Computed values

[r2SCAN meta-GGA] α-bismuth, +0.75% shear strain between [1-100] and [11-20] (remark: doubtful: the k-mesh, or the interpolation on it, may be too coarse): DOS near EF (about ±0.2 eV) = 0.072 states/eV per atom
[HSE06 hybrid DFT] CaZn2Si (R-3m, no. 166): DOS near EF (about ±0.2 eV) = 0.358 states/eV per atom, mean Fermi speed = 7.429 10⁵ m/s
[optB88-vdW] LaRhZn (P-62m, no. 189): DOS near EF (about ±0.2 eV) = 0.501 states/eV per atom
[BLYP] YCu2Zn3 (P6/mmm): DOS near EF (about ±0.2 eV) = 0.476 states/eV per atom